CeFeSiH in P4/nmm | r2SCAN | largest site-resolved magnetic moment: 2.41 Bohr magnetons | μ$_{0M}$: 0.00 T | magnitude of the spin polarization at the Fermi level: 0.0 % | E(lowest non-FM order) − E(FM): -48 meV per magnetic atom